Computed values

When cubic TiCoCuZn in F$\bar{4}$3m is calculated with DFT-LDA, the volume of the unit cell (Z = 4) is 190.6 Å³.

When hexagonal Zr$_3$Ti$_3$Sn$_2$P in P$\bar{6}$2m is calculated with vdW-DF-cx, the unit-cell volume (Z = 1) is 170.2 Å³.

When monoclinic CdSnAsSb in Cc is calculated with DFT (PBEsol), the volume of the unit cell is 496.0 Å³ and the number of formula units Z is 4.

When tetragonal Zr$_3$SnO$_8$ in I$\bar{4}$2m is calculated with PET-MAD-S 1.6 (machine-learned potential), the cell volume V (24 atoms) is 273.7 Å³.

When orthorhombic BaAg$_2$MnS$_4$ in I222 is calculated with DFT (PBEsol), the cell volume V (Z = 2) is 344.6 Å³.

We ran r2SCAN+rVV10 on monoclinic Li$_2$SnS$_3$ in C2/m and found that its unit-cell volume (Z = 4) is 431.3 Å³.

When monoclinic Ta$_4$MoS$_{10}$ in Cm is calculated with PBE+D3(BJ), the volume of the conventional unit cell is 551.8 Å³ and the number of formula units Z is 2.

We ran DFT (PBEsol) on cubic MgScPdNi in F$\bar{4}$3m and found that its volume of the conventional unit cell (Z = 4) is 248.7 Å³.

We ran MS1 on RuRhP in F-43m and found that its volume of the unit cell is 166.2 Å³, its number of atoms in the cell is 12 and its volume per atom is 13.85 Å³.

We ran DFT (PBE) on EuGa4 in I4/mmm and found that its unit cell volume is 208.4 Å³, its number of formula units Z is 2 and its volume per atom is 20.84 Å³.

We ran r2SCAN+rVV10 on hemimorphite (Zn$_4$Si$_2$O$_7$(OH)$_2$·H$_2$O) and found that its unit cell volume (Z = 2) is 454.8 Å³.

When Ti2Re in P-3m1 is calculated with r2SCAN meta-GGA, the conventional cell volume (3 atoms) is 46.80 Å³.

When tetragonal rubidium superoxide in I4/mmm is calculated with r2SCAN meta-GGA, the volume of the conventional unit cell (Z = 2) is 115.8 Å³ and the volume per atom is 19.30 Å³.

When monoclinic Ga$_3$Al$_2$N$_2$P$_3$ in Cm is calculated with PET-OMat-S (machine-learned potential), the cell volume is 329.1 Å³ and the number of atoms in the cell is 20.

We ran r2SCAN+D3(BJ) on Ca2SCl2 in P-3m1 and found that its cell volume is 126.9 Å³ and its number of atoms in the cell is 5.

When monoclinic HfTaNbWSi$_2$ in Cm is calculated with DFT (PBEsol), the unit cell volume is 191.5 Å³ and the number of atoms in the cell is 12.

We ran DFT (PBE) on rhombohedral SnCdSSe in R3m and found that its conventional cell volume (hexagonal axes) is 290.7 Å³, its number of atoms in the cell is 12 and its volume per atom is 24.22 Å³.

When tetragonal SrCrHO$_2$ in P4/mmm is calculated with r2SCAN meta-GGA, the volume of the conventional unit cell is 54.80 Å³, the number of formula units Z is 1 and the volume per atom is 10.96 Å³.

When rhombohedral GeSi$_3$ in R3m is calculated with PET-OMAD-S (machine-learned potential), the volume of the conventional unit cell (hexagonal axes) is 247.2 Å³ and the number of atoms in the cell is 12.

We ran MACE-MPA-0 (machine-learned potential) on tetragonal iron monoboride in I4$_1$/amd and found that its unit cell volume (16 atoms) is 124.6 Å³.

When monoclinic Zn$_2$Hg$_2$SSe$_3$ in Cm is calculated with DFT (PBEsol), the unit cell volume is 393.9 Å³ and the number of formula units Z is 2.

We ran r2SCAN+rVV10 on triclinic C$_{10}$H$_8$N$_2$O$_3$S in P$\bar{1}$ and found that its volume of the unit cell (48 atoms) is 451.7 Å³ and its volume per atom is 9.410 Å³.

We ran DFT (PBE) on trigonal TaMoCN in P3m1 and found that its unit cell volume is 43.09 Å³, its number of formula units Z is 1 and its volume per atom is 10.77 Å³.

When CoNi2 in Pnma is calculated with r2SCAN meta-GGA, the unit cell volume is 127.0 Å³ and the number of formula units Z is 4.

We ran HSE06 hybrid DFT on monoclinic Cs$_3$Ag$_2$AuP$_2$ in C2/m and found that its cell volume V is 522.7 Å³ and its number of atoms in the cell is 16.

When triclinic Cu$_2$HPSe$_4$ in P1 is calculated with PET-OMat-S (machine-learned potential), the unit-cell volume (8 atoms) is 161.9 Å³.

We ran DFT-LDA on trigonal Zn$_3$SSe$_2$ in P3m1 and found that its cell volume is 248.4 Å³, its number of formula units Z is 2 and its volume per atom is 20.70 Å³.

When orthorhombic InSbSe in Pnma is calculated with r2SCAN meta-GGA, the unit cell volume (12 atoms) is 369.0 Å³.

We ran MS-B86bl on monoclinic K$_2$MgGeSeS$_3$ in Cm and found that its volume of the unit cell is 426.3 Å³ and its number of atoms in the cell is 16.

We ran DFT (PBEsol) on Nb2Pt in I4/mcm and found that its cell volume is 208.1 Å³, its number of atoms in the cell is 12 and its volume per atom is 17.34 Å³.

We ran DFT (PBEsol) on rhombohedral Al$_3$GaO$_6$ in R$\bar{3}$ and found that its unit cell volume (hexagonal axes) is 531.2 Å³ and its number of formula units Z is 6.

We ran PET-OMat-S (machine-learned potential) on tetragonal SrVBi$_2$ in I4/mmm and found that its unit-cell volume is 487.5 Å³ and its number of formula units Z is 4.